## tetragonal LaOsGe3 [No. 107]
GGA-PBEsol results
shear modulus: 55 GPa
E: 142 GPa

## Ni6SiSe2 [I4mm]
HSE results
largest unsigned sphere-projected magnetic moment among nickel sites: 0.97 μB
largest unsigned sphere-projected magnetic moment among selenium sites: 0.13 μB

## BiAlF6 [R-3]
r²SCAN results
average volume per atom: 13.8 Å³ per atom

## TaCo3In2 [P4/mmm]
r²SCAN results
logarithmic derivative of the magnetic moment with respect to volume: 1.56
hydrostatic bulk modulus: 148 GPa

## monoclinic C8H10 [No. 14]
r2SCAN+rVV10 results
elastic tensor component C44: 3.9 GPa
elastic tensor component C55: 6.5 GPa
elastic tensor component C66: 3.7 GPa
elastic tensor component C15: -0.2 GPa
elastic tensor component C25: -0.8 GPa
elastic tensor component C35: -1.9 GPa

## cubic ZrRuIrAl [No. 216], neutral vacancy on the Al sublattice, 32-atom cell, from the pure elements
GGA-PBEsol results
E_f: 4.61 eV

## orthorhombic Ti4InC2 [No. 63], (023) facet
r²SCAN results
surface formation energy: 1.90 J/m²

## GaOF [P41212], electrons
HSE06 + SOC results
maximum PF/τ at 300 K: 2.6 ×10¹⁰ W/(m K² s)
maximum PF/τ at 600 K: 7.1 ×10¹⁰ W/(m K² s)
maximum PF/τ at 900 K: 13 ×10¹⁰ W/(m K² s)

## monoclinic Ag2CuAsS4 [No. 5]
r²SCAN results
κ_lat along the a axis at 300 K from the phonon Boltzmann equation in r2SCAN: 0.33 W/mK
r2SCAN lattice thermal conductivity κ_L in the b direction at 300 K from the phonon Boltzmann equation: 0.35 W/mK
lattice thermal conductivity κ_L in the c direction at 300 K from the phonon BTE with the r2SCAN functional: 0.32 W/mK
phonon mean free path at 50% cumulative lattice thermal conductivity at 300 K (BTE, r2SCAN): 6.3 nm
r2SCAN-BTE orientationally averaged lattice thermal conductivity at 300 K in the isotopically pure limit: 0.34 W/mK
four-phonon contribution to the total scattering rate of heat-carrying phonons at 300 K (BTE, r2SCAN): 30.0 %

## K2PbBeBr6 [R3]
HSE results
computed E_g: 4.65 eV

## wurtz-stannite Cu2HgSiS4
r²SCAN results
ε_∞: 8.08
ionic part of the relative permittivity: 4.44
index of refraction: 2.84
optical birefringence: 0.166
below-bandgap Fresnel reflectance: 0.230
electronic part of the polarisability (α_el): 25.8 Å³ per formula unit

## tetragonal Pu2Ti2O5S2 [No. 139]
r²SCAN results
V_zz(Ti): 2.72 ×10²¹ V/m²
EFG asymmetry (Ti): 0.00
absolute value of eQV_zz/h at the titanium nucleus: 16.2 MHz
highest ν_NQR(Ti): 3.48 MHz
V_zz(S): 0.46 ×10²¹ V/m²
EFG asymmetry (S): 0.00

## monoclinic Mg5Al6O14 [No. 12], compare: mixture
LDA against the same mixture relaxed again results
energy above the competing phase assemblage in the local-density approximation: 50 meV/atom

## monoclinic KAu(IO3)4 [No. 5], vacancy on the Au sublattice, in equilibrium with the phases into which the crystal would decompose
r2SCAN with HSE06 band edges results
remark: further charges may be stable
formation energy ΔE_f with the Fermi level at the center of the bandgap: 2.59 eV

## monoclinic KSeO2F [No. 11], CB electrons
HSE06 + SOC results
Seebeck coefficient at 900 K and a carrier concentration of 1e+18 cm⁻³: -773 μV/K
Seebeck coefficient at 900 K and a carrier concentration of 1e+19 cm⁻³: -575 μV/K
Seebeck coefficient at 900 K and a carrier concentration of 1e+20 cm⁻³: -377 μV/K
Seebeck coefficient at 900 K and a carrier concentration of 1e+21 cm⁻³: -183 μV/K

## monoclinic CaCN2 [No. 14]
r²SCAN results
C 2p orbital occupancy per atom: 1.9
DOS-weighted average of E − E_VBM over occupied C 2p states: -4.54 eV
N 2p orbital occupancy per atom: 4.1
DOS-weighted average of E − E_VBM over occupied N 2p states: -2.84 eV

## orthorhombic Na5MnI8 [No. 65]
r2SCAN+U+rVV10 results
net magnetic moment μ: 0.29 μ_B/atom

## rhombohedral Sc4AgAu3 [No. 166]
r²SCAN results
V_zz(Ag): -1.65 ×10²¹ V/m²
EFG asymmetry (Ag): 0.00

## FeNiGa [P3m1]
r²SCAN results
logarithmic derivative of the magnetic moment with respect to volume: 0.78
hydrostatic bulk modulus: 171 GPa

## hexagonal Y3ZnAl3Sn2 [No. 189]
r²SCAN results
remark: metallic, and in good metals electrons carry most of the heat
bulk/shear modulus ratio: 1.68
longitudinal sound velocity: 5.02 km/s
shear-wave speed c_s: 2.90 km/s
v_m: 3.21 km/s
T_Debye: 341 K
amorphous limit of the lattice thermal conductivity: 0.76 W/mK

## trigonal Bi2Sn2Se5 [No. 164]
r2SCAN+rVV10 results
ΔE_f: -0.44 eV per atom

## half-Heusler HoNiSb, p-type carriers
HSE results
maximum PF/τ at 300 K: 9.0 ×10¹⁰ W/(m K² s)
maximum PF/τ at 600 K: 23 ×10¹⁰ W/(m K² s)
maximum PF/τ at 900 K: 41 ×10¹⁰ W/(m K² s)

## tetragonal SrLiZn [No. 129], on the lattice of SrMgZn
HSE results
computed E_g: 0.00 eV

## triclinic Sr3PtSn3 [No. 2], neutral interstitial N atom, 28-atom cell, from the pure elements
vdW-DF2 results
remark: doubtful: it includes the strain energy of another functional's geometry
E_f: 0.16 eV